r2SCAN meta-GGA run on YRhGa [Pnma] finished: CIELAB lightness = 78, a* = 1, CIELAB b* (+ yellow, − blue) = 1, CIE 1976 a,b chroma = 2
r2SCAN+rVV10 run on PdGeTe3 [C2/m, No. 12] finished: elastic shear modulus = 13.6 GPa, E = 34.4 GPa, negative ratio of transverse to axial strain = 0.27, crystal density = 6.18 g/cm3, bulk modulus of elasticity = 21.2 GPa, universal elastic anisotropy (AU) = 2.5
r2SCAN meta-GGA run on WPt4Cu [C2/m, No. 12] finished: tungsten electric field gradient (Vzz) = 17.9 ×10²¹ V/m², ηQ(W) = 0.74, copper electric field gradient (Vzz) = 3.46 ×10²¹ V/m², ηQ(Cu) = 0.67, absolute value of the nuclear quadrupole coupling constant of copper = 18.4 MHz, highest zero-field quadrupole resonance frequency of the Cu nuclei = 9.86 MHz
r2SCAN meta-GGA run on K4SiO4 [P2_1/c, No. 14] finished: silicon electric field gradient (Vzz) = 0.61 ×10²¹ V/m², ηQ(Si) = 0.41
r2SCAN meta-GGA run on In3S4 [Fd-3m, No. 227] finished: electrical resistivity at 300 K = 145.2 micro-ohm cm
r2SCAN meta-GGA run on Ca5MgZn6 [Immm, No. 71] finished: Fermi-level DOS projected onto Ca 3d orbitals (per eV per Ca atom) = 0.71, Fermi-level DOS projected onto Zn 3d orbitals (per eV per Zn atom) = 0.005
r2SCAN meta-GGA run on Y2CoCdC [P4/mmm, No. 123] finished: CIELAB lightness = 75, a* = -3, CIELAB b* (+ yellow, − blue) = -1, CIE 1976 a,b chroma = 4
HSE06 hybrid DFT run on HfVF6 [Fm-3m, No. 225] finished: calculated smallest direct gap = 4.07 eV, calculated E_gap with SO coupling = 3.94 eV
r2SCAN meta-GGA run on HfTi4Ta [C2/m, No. 12] finished: modulus of the Ti atomic spin moment with SO coupling = 0.90 μB
r2SCAN meta-GGA run on Y2Co3 [Immm, No. 71] finished: Drude plasma frequency = 2.90 eV, vF,rms = 3.39 ×10⁵ m/s, figure of merit ρ0λ = 22.0 ×10⁻¹⁶ Ω m², lowest Drude plasma frequency = 1.79 eV, largest intraband plasma frequency = 3.43 eV, ρλ product along the best axis = 15.1 ×10⁻¹⁶ Ω m²
HSE06 hybrid DFT run on Ag3Hf2F14 [P-1, No. 2] finished: maximum magnitude of the atomic-sphere moment μ(Ag) = 0.67 μB
r2SCAN meta-GGA run on Mg3(SO4)2(OH)2 [P4_32_12, No. 96] finished: hydrogen electric field gradient (Vzz) = 4.22 ×10²¹ V/m², ηQ(H) = 0.04, absolute value of the nuclear quadrupole coupling constant of hydrogen = 0.291 MHz, highest zero-field quadrupole resonance frequency of the H nuclei = 0.222 MHz, sulfur electric field gradient (Vzz) = 1.49 ×10²¹ V/m², ηQ(S) = 0.86